At the DFT-r2SCAN level, tetragonal yttrium ruthenium palladium carbide Y₂RuPdC (space group P4/mmm, tetragonal) shows a V_zz at the Y nucleus of -15.1 ×10²¹ V/m², an EFG asymmetry (Y) of 0.52, a V_zz at the Ru nucleus of -30.1 ×10²¹ V/m², an EFG asymmetry (Ru) of 0.00, a size of the Ru NMR quadrupolar coupling C_Q of 334 MHz and a highest NQR transition frequency for Ru of 100 MHz.